Calculated properties

B2 ErMg by r²SCAN → bare plasma frequency ωpl 4.49 eV, root mean square (RMS) electron velocity on the Fermi surface 4.26 ×10⁵ m/s, interconnect figure of merit ρλ 11.3 ×10⁻¹⁶ Ω m²
Cr(110)/ThO₂(111) interface by r²SCAN+rVV10 (remark: this method failed a lab check: a work of adhesion's change between two substrates) → work of separation 1.71 J/m2, work of adhesion (lesser of the work of separation and twice the metal surface energy) 1.71 J/m2, angle of contact 117 degrees
Y₄Pt₃ in R3̄ by r²SCAN → DOS at EF 0.61 per eV per atom
Sc9Ga3O2 in P-3m1 by r²SCAN → E_f -1.3 eV per atom
NiSb(0001) (P6₃/mmc)/RuGa₂(001) (Fddd) interface by r²SCAN+rVV10 with HSE06 band edges (remark: this method failed a lab check: a barrier's change between two metals on one substrate) → ΦBn 0.861 eV, ΦBp -0.272 eV
norrishite (K₀.₅Li₀.₅MnSi₂O₆) by r²SCAN+U → maximum phonon frequency 1123 cm⁻¹, mean vibrational frequency 475 cm⁻¹, Debye temperature from the mean lattice vibrational frequency 911 K, largest frequency gap in the phonon band structure 144 cm⁻¹, zero-point energy 88.4 meV/atom, specific heat at constant volume at 298 K 0.718 J/g·K
FrRb₄I₅ in R3̄m by r²SCAN shifted to the HSE06 gap + SOC → lowest photon energy with direct absorption coefficient α_dir ≥ 1 μm⁻¹ 4.50 eV, calculated absorption onset relative to the band gap 0.03 eV, lowest photon energy with direct absorption coefficient α_dir ≥ 10 μm⁻¹ 5.31 eV, optical absorption coefficient for vertical transitions at a wavelength of 589 nm 0.00 per μm, theoretical maximum power conversion efficiency of a 0.5 μm thick solar cell from direct absorption 0.0 %
GeS2 in Ibam by r²SCAN+rVV10 → average Bader volume of Ge 12.8 Å3, average Bader volume of S 32.2 Å3